DFT results

Calculations on rhombohedral NiPtO3 [R-3, rhombohedral] with HSE06 hybrid DFT yield a total magnetic moment of 0.00 μB/formula unit. Calculations on haydeeite (Cu3Mg(OH)6Cl2) with PBE0 yield a net magnetic moment of 3.00 μB/formula unit. With r2SCAN meta-GGA, we obtain for hexagonal Fe2CoNi [P-6m2, hexagonal] (remark: another spin order may be lower) a net magnetic moment of 7.81 μB per formula unit. With r2SCAN meta-GGA, we obtain for orthorhombic TiAuGa [Immm, orthorhombic] a magnetic moment of 0.00 μB/formula unit. With WC, we obtain for orthorhombic Ba2TiRuO6 [Amm2, orthorhombic] (remark: doubtful; another spin order may be lower) a total magnetic moment of 0.65 μB/formula unit. Calculations on A15 Cr3Ga with AM05 yield a net moment of 0.00 μB/formula unit. With r2SCAN meta-GGA, we obtain for orthorhombic InS [Pnnm, orthorhombic] a magnetic moment per formula unit of 0.00 μB. With r2SCAN meta-GGA, we obtain for monoclinic SrNiGe2O6 [C2/c, monoclinic] a magnetic moment of 0.00 μB per formula unit. Calculations on Mg6Ni16As7 [Fm-3m] with DFT (PBE) yield a net moment per formula unit of 0.00 μB. Calculations on B20 MnSi [P213, cubic] with AM05 yield a net moment of 0.97 μB/formula unit. With DFT (PBEsol), we obtain for tetragonal EuCuSBr [P4/nmm, tetragonal] (remark: another spin order may be lower) a total spin moment of 6.89 μB/formula unit. Calculations on trigonal WVS3Se [P3m1, trigonal] with r2SCAN+D3(BJ)-ATM (remark: another spin order may be lower) yield a total spin moment per formula unit of 0.93 μB. With r2SCAN+U, we obtain for gamma-NaFeO2 a total magnetic moment of 0.00 μB/formula unit. Calculations on monoclinic WTi3O8 [C2/m, monoclinic] with AM05 (remark: doubtful: the result may owe much to the strain of another method's geometry) yield a net magnetic moment of 0.24 μB per formula unit. With r2SCAN meta-GGA, we obtain for ilmenite-type LiNbO3 [R-3, rhombohedral] a net magnetic moment of 0.00 μB per formula unit. Calculations on Fe2RhPt3Ni2 [Cmmm] with DFT (PBEsol) (remark: another spin order may be lower) yield a magnetic moment per formula unit of 9.53 μB. Calculations on rhombohedral LaB [R-3m, rhombohedral] with r2SCAN+rVV10 yield a net magnetic moment of 0.00 μB per formula unit. With PBE+U, we obtain for CuCrF6 [P2/c] a magnetic moment of 0.00 μB/formula unit. With vdW-DF-cx, we obtain for cubic ScMn2 [Fd-3m, cubic] (remark: doubtful) a magnetic moment of 0.35 μB per formula unit. Calculations on trigonal RbNa5As2 [P-3m1, trigonal] with r2SCAN+rVV10 yield a total spin moment of 0.00 μB/formula unit. Calculations on trigonal MoGeSi [P3212, trigonal] with r2SCAN meta-GGA yield a net moment per formula unit of 0.00 μB. With r2SCAN meta-GGA, we obtain for cubic Sc6CBi2 [Fm-3m, cubic] a total magnetic moment of 4.38 μB per formula unit. Calculations on triclinic Bi2Hg3TaF12 [P-1, triclinic] with r2SCAN+rVV10 yield a net moment of 0.00 μB per formula unit. With r2SCAN meta-GGA, we obtain for orthorhombic BaNi5As3 [Cmcm, orthorhombic] a net magnetic moment of 0.00 μB per formula unit.